Simulation summary

| Crystal | Space group | Theory | Result | measured |
|---|---|---|---|---|
| 1T-HfS₂ | - | r2SCAN+rVV10 | highest mode slope 6.5 cm-1/GPa; highest mode Gruneisen parameter 0.57; least Gruneisen parameter of modes from 50 cm-1 0.21; bulk modulus 30 GPa | bulk modulus = 31.9 GPa |
| PdCu₆Ag | P4/mmm | r2SCAN | absorption of a small sphere in water (400 to 700 nm) 24 μm²/μm³; absorption of a small sphere in water (700 to 1350 nm) 3.1 μm²/μm³ | - |